{"formula": "V3W5", "sg": "Im-3m", "xc": "PBEsol+DMFT", "electronic specific-heat coefficient γ [mJ/(mol K²)]": 10.480}